Calculated properties

DFT-PBEsol run on CoAgAl2 [P4/mmm] (remark: other calculations of this phase find no net moment) finished: total magnetic moment = 0.52 μB per formula unit
DFT-PBE run on Fe3NiSi [P213] finished: total magnetic moment = 6.89 μB per formula unit
DFT-r2SCAN run on K2Cu2NpS4 [C2/m] finished: total magnetic moment = 3.00 μB per formula unit
DFT-HSE06 run on Dion–Jacobson CsBa2Ta3O10 finished: total magnetic moment = 0.00 μB per formula unit
DFT-PBEsol run on Mo2Co3Si [P63/mmc] finished: total magnetic moment = 0.00 μB per formula unit
DFT-PBE run on Ti3NbLi4 [Im-3m] (remark: another spin order may be lower) finished: total magnetic moment = 0.88 μB per formula unit
DFT-PBEsol run on MnCr2SnSe6 [R3] (remark: another spin order may be lower) finished: total magnetic moment = 9.12 μB per formula unit
DFT-PBE run on Fe6PdSn4 [R-3m] (remark: another spin order may be lower) finished: total magnetic moment = 12.00 μB per formula unit
DFT-PBE run on LaTe2 (lanthanum ditelluride) [P4/nmm] finished: total magnetic moment = 0.00 μB per formula unit
DFT-r2SCAN run on TlFeSn2O6 [P4mm] finished: total magnetic moment = 0.00 μB per formula unit
DFT-PBE run on CsTi3Bi5 [P6/mmm] finished: total magnetic moment = 0.00 μB per formula unit
r2SCAN+rVV10 run on LiZnPS4 (lithium zinc thiophosphate) [I-4] finished: total magnetic moment = 0.00 μB per formula unit
r2SCAN+U+rVV10 run on Rb3Tl3MnCl8 [R-3m] finished: total magnetic moment = 5.00 μB per formula unit
DFT-r2SCAN run on MgMo3S4 [P1] finished: total magnetic moment = 0.00 μB per formula unit
DFT-r2SCAN run on CsTiV2O7 [P2/c] (remark: another spin order may be lower) finished: total magnetic moment = 1.0 μB per formula unit
r2SCAN+rVV10 run on NaAgSe [Pnma] finished: total magnetic moment = 0.00 μB per formula unit
DFT-r2SCAN run on Mn2As (dimanganese arsenide) [P4/nmm] (remark: the magnetic order is undecided) finished: total magnetic moment = 0.00 μB per formula unit
DFT-r2SCAN run on Hg2Cd [I4/mmm] finished: total magnetic moment = 0.00 μB per formula unit
revPBE+D3 run on C15 GdIr2 finished: total magnetic moment = 7.0 μB per formula unit
r2SCAN+rVV10 run on Tl3TmF6 [P2_1/c] (remark: 4f moments left out) finished: total magnetic moment = 0.00 μB per formula unit
DFT-r2SCAN run on Y3S2 [R-3m] finished: total magnetic moment = 1.13 μB per formula unit
TASK run on NaHoO2 [R-3m] (remark: other calculations of this phase find no net moment) finished: total magnetic moment = 4.0 μB per formula unit
DFT-r2SCAN run on K6BaTh6F30 [R-3] finished: total magnetic moment = 0.00 μB per formula unit
DFT-HSE06 run on K3Dy(AsO4)2 [P-3m1] (remark: 4f moments left out) finished: total magnetic moment = 0.00 μB per formula unit
DFT-r2SCAN run on Tl2ZnBr4 [P2_1] finished: total magnetic moment = 0.00 μB per formula unit
DFT-HSE06 run on CrP3O9 (chromium(III) metaphosphate) [Cc] (remark: the magnetic order is undecided) finished: total magnetic moment = 3.00 μB per formula unit
optB86b-vdW run on Tb2CI2 [P-3m1] (remark: 4f moments left out) finished: total magnetic moment = 0.00 μB per formula unit
DFT-HSE06 run on AlCrO3 [C2/c] finished: total magnetic moment = 0.00 μB per formula unit
DFT-r2SCAN run on Mn2Co3Ga [R-3m] finished: total magnetic moment = 12.93 μB per formula unit
r2SCAN+rVV10 run on ZrNbMoS5 [P3m1] finished: total magnetic moment = 0.00 μB per formula unit
LDA (VWN) run on fct PtFe finished: total magnetic moment = 0.00 μB per formula unit
DFT-PBEsol run on SrMnGe [P4/nmm] (remark: doubtful: the run may have ended in a false, metastable or unconverged electronic or spin state; other calculations of this phase find no net moment) finished: total magnetic moment = 2.17 μB per formula unit